Calculated properties

[PBEsol] ordered Mg0.5Hg0.5Se0.5Te0.5 (space group No. 160): elastic constant C33 = 60.87 GPa, elastic constant C44 = 11.15 GPa, Poisson's ratio (Hill average) = 0.354, longitudinal speed of sound in a polycrystal = 3.193 km/s, transverse speed of sound in a polycrystal = 1.517 km/s, elastic Debye temperature = 162.8 K
[PBEsol] vanadium rhodium silicide (V2RhSi2) (space group No. 127): elastic constant C33 = 236.0 GPa, elastic constant C44 = 147.2 GPa, Poisson's ratio (Hill average) = 0.270, longitudinal speed of sound in a polycrystal = 7.340 km/s, transverse speed of sound in a polycrystal = 4.122 km/s, elastic Debye temperature = 580.8 K
[PBEsol] CaHfGa (space group P4/nmm): elastic constant C33 = 81.81 GPa, elastic constant C44 = 24.45 GPa, Drude plasma energy (mean over directions) = 3.090 eV, Drude plasma energy (in the basal plane) = 3.650 eV, Drude plasma energy (along c) = 1.412 eV, resistivity times mean free path, ρλ (mean over directions) = 19.29 10⁻¹⁶ Ω m²
[SOGGA] silver lead phosphide (AgPbP) (space group No. 160): elastic constant C33 = 185.6 GPa, elastic constant C44 = 2.57 GPa, Poisson's ratio (Hill average) = 0.363
[r²SCAN] La3Tl2Ga (space group P-3m1): elastic constant C33 = 99.41 GPa, elastic constant C44 = 18.93 GPa, Poisson's ratio (Hill average) = 0.322, longitudinal speed of sound in a polycrystal = 3.150 km/s, transverse speed of sound in a polycrystal = 1.615 km/s, elastic Debye temperature = 173.3 K
[PBEsol] molybdenum chromium tantalum nitride (Mo2CrTaN4) (space group No. 164), lattice fixed to that of Mo2CrRuN4: elastic constant C33 = 888.8 GPa, elastic constant C44 = 262.0 GPa, Poisson's ratio (Hill average) = 0.253, longitudinal speed of sound in a polycrystal = 8.328 km/s, transverse speed of sound in a polycrystal = 4.791 km/s, elastic Debye temperature = 752.7 K
[vdW-DF3-opt2] C14 Cr2Ti (space group No. 194): elastic constant C33 = 301 GPa, elastic constant C44 = 54.8 GPa, elastic constant C66 = 87.2 GPa
[vdW-DF2] terbium boride (TbB4) (space group No. 127): elastic constant C33 = 399 GPa, elastic constant C44 = 104 GPa, elastic constant C66 = 129 GPa
[r2SCAN+D3] orthorhombic SnSe (space group No. 62): elastic constant C33 = 30.5 GPa, elastic constant C44 = 34.7 GPa, elastic constant C66 = 18.6 GPa
[PBEsol] Cd2GeSiP4 (space group I-4): elastic constant C33 = 103.3 GPa, elastic constant C44 = 51.67 GPa, Poisson's ratio (Hill average) = 0.287, longitudinal speed of sound in a polycrystal = 5.461 km/s, transverse speed of sound in a polycrystal = 2.982 km/s, elastic Debye temperature = 356.1 K
[revPBE] KF (space group Fm-3m): elastic constant C33 = 44.4 GPa, elastic constant C44 = 13.3 GPa, elastic constant C66 = 13.3 GPa; vs expt.: C44 = 12.5 GPa (rocksalt)
[revPBE] CuSiO3·H2O (space group No. 148): elastic constant C33 = 145 GPa, elastic constant C44 = 37.0 GPa, elastic constant C66 = 36.1 GPa
[PBEsol] TaWNb2Si4As4 (space group I4mm), on the lattice of TaWNb2Si4P4: elastic constant C33 = 452.8 GPa, elastic constant C44 = 131.0 GPa, Poisson's ratio (Hill average) = 0.254, longitudinal speed of sound in a polycrystal = 6.763 km/s, transverse speed of sound in a polycrystal = 3.885 km/s, elastic Debye temperature = 525.4 K
[r²SCAN] ZnZrPd2 (space group P63/mmc), on the lattice of MgZrPd2: elastic constant C33 = 206.5 GPa, elastic constant C44 = 26.48 GPa, Poisson's ratio (Hill average) = 0.359, longitudinal speed of sound in a polycrystal = 4.399 km/s, transverse speed of sound in a polycrystal = 2.061 km/s, elastic Debye temperature = 264.3 K
[r²SCAN] Ba4HgPb2 (space group R-3m), on the lattice of Sr4HgPb2: elastic constant C33 = 60.66 GPa, elastic constant C44 = 13.41 GPa, Poisson's ratio (Hill average) = 0.336, longitudinal speed of sound in a polycrystal = 2.842 km/s, transverse speed of sound in a polycrystal = 1.414 km/s, elastic Debye temperature = 140.8 K
[PBEsol] La2CaAl intermetallic (space group No. 99): elastic constant C33 = 31.76 GPa, elastic constant C44 = 28.38 GPa, Drude plasma energy (mean over directions) = 3.235 eV, Drude plasma energy (in the basal plane) = 3.478 eV, Drude plasma energy (along c) = 2.683 eV, resistivity times mean free path, ρλ (mean over directions) = 17.15 10⁻¹⁶ Ω m²